Computed values

Zr₃V₂Zn [P4/mmm] (cell parameters taken from Zr₃Ti₂Zn) was studied in r2SCAN, where its lowest zone-center optical phonon frequency (negative if imaginary) equals 44.22 cm-1.